First-principles data

We ran r²SCAN on Au2Sc6ON in Fm-3m, no. 225 and found that its unit cell volume is 666.4 Å³ and its number of formula units Z is 4.

When AgYbSi in P-62m, no. 189 is calculated with r²SCAN, the unit-cell volume is 178.0 Å³ and the number of formula units Z is 3.

When CdHgNa7 in F222, no. 22 is calculated with r²SCAN, the cell volume V (36 atoms) is 1170 Å³.

When CuCs2AsI6 in Fm-3m, no. 225 is calculated with SevenNet-0 (machine-learned potential), the cell volume V is 1563 Å³ and the number of formula units Z is 4.

When cubic Laves phase LuAl2 in Fd-3m is calculated with PET-MAD-S 1.6 (machine-learned potential), the unit cell volume (24 atoms) is 459.9 Å³.

We ran r²SCAN on Ga3InSc5 in P63/mcm, no. 193 and found that its conventional cell volume (Z = 2) is 367.6 Å³.

We ran PET-MAD-S 1.6 (machine-learned potential) on TiZrSi2 in Pmn21, no. 31 and found that its volume of the unit cell (8 atoms) is 130.1 Å³ and its volume per atom is 16.27 Å³.

We ran r²SCAN on FeSi3 in Cmce, no. 64 and found that its unit cell volume is 419.2 Å³ and its number of atoms in the cell is 32.

When Al3AgAs2Te2 in P-4m2, no. 115 is calculated with r²SCAN, the unit cell volume is 212.7 Å³ and the number of atoms in the cell is 8.

When YCo2Ge2 in I4/mmm is calculated with PET-OMAD-S (machine-learned potential), the volume of the conventional unit cell is 152.2 Å³ and the number of atoms in the cell is 10.

We ran PBE on vacancy-ordered double perovskite PbCs2Cl6 in Fm-3m, no. 225 and found that its volume of the unit cell is 1271 Å³ and its number of atoms in the cell is 36.

We ran PBEsol on In4NiCoSc6 in I4/mmm, no. 139 and found that its conventional cell volume (24 atoms) is 466.1 Å³.

We ran PBEsol on Pb6Ge3Si5 in R3m and found that its cell volume (hexagonal axes) is 1197 Å³ and its number of formula units Z is 3.

When Zr2Hf2S5O in Cm, no. 8 is calculated with PBEsol, the volume of the unit cell (20 atoms) is 360.8 Å³.

We ran LDA on SnMgN2 in P3m1, no. 156 and found that its volume of the conventional unit cell is 54.71 Å³ and its number of formula units Z is 1.

We ran PBEsol on Mg5ZnO6 in Cmmm and found that its cell volume is 225.7 Å³ and its number of formula units Z is 2.

We ran r²SCAN on Pb6GeSi5 in P3m1, no. 156 and found that its unit cell volume (12 atoms) is 359.7 Å³ and its volume per atom is 29.97 Å³.

We ran PET-OMat-S+D3(BJ) (machine-learned potential) on 3R-MoS2 and found that its unit cell volume (hexagonal axes, Z = 3) is 157.1 Å³.

When zinc-blende AlP is calculated with LDA, the unit cell volume is 160.7 Å³ and the number of formula units Z is 4.

When AlPt5Hf in P4/mmm, no. 123 is calculated with r²SCAN, the unit cell volume (Z = 1) is 112.9 Å³.

When cubic AlKO2 is calculated with RPBE, the volume of the conventional unit cell (Z = 8) is 541.1 Å³ and the volume per atom is 16.91 Å³.

We ran PET-OMat-S (machine-learned potential) on CoPd3 in I4/mmm and found that its unit cell volume is 115.1 Å³ and its number of formula units Z is 2.

We ran PBEsol on YScO3 in Pm-3m and found that its unit cell volume is 62.46 Å³ and its number of formula units Z is 1.

We ran LDA on Cu2CaSi in P63/mmc, no. 194 and found that its volume of the conventional unit cell is 134.5 Å³ and its number of atoms in the cell is 8.